Computed values

Compound  Space group  Functional  Net magnetic moment [μB per formula unit]
SnGa2Mn4Ti  I4/mmm, no. 139  r²SCAN+rVV10  12.06